r²SCAN+rVV10+SOC run on HfSSe2TaTe [#6] finished: density of electronic states g(E) within roughly 0.4 eV on either side of the Fermi level = 0.434 states/eV per atom
BEEF-vdW run on Ag5MgSc4 [#123] finished: density of electronic states g(E) within roughly 0.4 eV on either side of the Fermi level = 0.940 states/eV per atom
r2SCAN meta-GGA run on As2Cu2GeSiTe2 [#160], SL with (m, n) = (1, 1) finished: density of electronic states g(E) within roughly 0.4 eV on either side of the Fermi level = 0.270 states/eV per atom
HSE12s run on Ru2CoNiAl4 [P4/mmm], Ir substituting for Ru (site 1 of 2), 1 in 8 finished: density of electronic states g(E) within roughly 0.4 eV on either side of the Fermi level = 0.167 states/eV per atom
DFT (PBEsol) run on InPd2Sr [#194], neutral interstitial Ar, periodic cell with 32 atoms finished: density of electronic states g(E) within roughly 0.4 eV on either side of the Fermi level = 0.442 states/eV per atom
DFT-LDA run on Au3Ga4Sr [#123] finished: density of electronic states g(E) within roughly 0.4 eV on either side of the Fermi level = 0.358 states/eV per atom
DFT-LDA run on C5Ti2VZr2 [#166], substitutional P impurity at the C site (next to 3 Ti and 3 Zr), on 1 of 20 sublattice sites finished: density of electronic states g(E) within roughly 0.4 eV on either side of the Fermi level = 0.284 states/eV per atom
DFT (PBEsol) run on GaIn2P2Sb [#12] finished: density of electronic states g(E) within roughly 0.4 eV on either side of the Fermi level = 0.410 states/eV per atom, enthalpy of mixing ΔH_mix from the C2/m end members In2GaSb3 and In2GaP3 = 8.283 meV/atom
DFT-LDA run on In2S4Sc [#74] finished: density of electronic states g(E) within roughly 0.4 eV on either side of the Fermi level = 0.411 states/eV per atom
r²SCAN+SOC run on PdS6Ta2 [#12] finished: density of electronic states g(E) within roughly 0.4 eV on either side of the Fermi level = 0.097 states/eV per atom
SOGGA run on Sc6TeSe12 [R-3] finished: density of electronic states g(E) within roughly 0.4 eV on either side of the Fermi level = 0.241 states/eV per atom
HSE06 hybrid DFT run on copper germanium sulfide [#44], substitutional Si impurity at the Cu site, doped with 10% silicon finished: density of electronic states g(E) within roughly 0.4 eV on either side of the Fermi level = 0.098 states/eV per atom
DFT-LDA run on Au2MgY [#194], substitutional Ag impurity at the Mg site, on 1 of 8 sublattice sites finished: density of electronic states g(E) within roughly 0.4 eV on either side of the Fermi level = 0.529 states/eV per atom
HSE06 hybrid DFT run on TiZn [#65] finished: density of electronic states g(E) within roughly 0.4 eV on either side of the Fermi level = 0.379 states/eV per atom
DFT (PBEsol) run on In3Sb2Sc3Te4 [#2] finished: density of electronic states g(E) within roughly 0.4 eV on either side of the Fermi level = 0.348 states/eV per atom
r2SCAN meta-GGA run on In5Sn [#155], neutral vacant In site (next to 9 In and 3 Sn), periodic cell with 24 atoms (remark: doubtful) finished: density of electronic states g(E) within roughly 0.4 eV on either side of the Fermi level = 0.449 states/eV per atom